Computed values

compound & case & functional & Seebeck coefficient (1e+18 cm⁻³ doping, 600 K) [μV K⁻¹] & Seebeck coefficient (1e+19 cm⁻³ doping, 600 K) [μV K⁻¹] & Seebeck coefficient (1e+20 cm⁻³ doping, 600 K) [μV K⁻¹] & Seebeck coefficient (1e+21 cm⁻³ doping, 600 K) [μV K⁻¹] \\
\hline
vacancy-ordered double perovskite Cs2TeI6 & electron carriers & r2SCAN + spin-orbit coupling & -548 & -351 & -168 & -38 \\